DFT results

sodium indium tungstate (P2/c, No. 13), p-type carriers
functional: HSE06+SOC
highest power factor over relaxation time (300 K): 11 ×10¹⁰ W/(m K² s)

IrSbSe (Pca2_1, No. 29), electrons as charge carriers
functional: HSE06+SOC
highest power factor over relaxation time (300 K): 6.4 ×10¹⁰ W/(m K² s)
highest power factor over relaxation time (600 K): 22 ×10¹⁰ W/(m K² s)
highest power factor over relaxation time (900 K): 43 ×10¹⁰ W/(m K² s)